First-principles data

compound & space group & theory & remark & net magnetic moment [μB/formula unit] \\
\hline
VFeBi & P63/mmc & DFT (LDA) & doubtful & 0.48 \\